First-principles data

We ran r²SCAN with HSE06 band edges on a fluorine-for-sulfur substitution in orthorhombic KNaS (Pnma) (optimal growth conditions for forming the defect) and found that its formation energy with Fermi level at valence band top (charge +1) is -1.58 eV, its formation energy with Fermi level at valence band top (charge 0) is 1.31 eV and its formation energy with Fermi level at valence band top (charge -1) is 5.19 eV.